Q: What does DFT (r2SCAN) give for a neutral vacant Ge site (next to 2 Ge and 8 Nb) in WNb4Ge3 in C2/c (calculated in a cell of 32 atoms) (remark: doubtful: the average over energy may be far from the value at the Fermi level itself, and can even change the other way)?
A: The density of states within about 0.4 eV of the Fermi energy is 0.510 states/eV per atom.